Calculated properties

compound  symmetry  theory  unit-cell volume [Å³]  number of formula units Z  volume per atom [Å³]
Sr3LiIn2  P2/m  GGA-PBEsol  196.9  1  32.82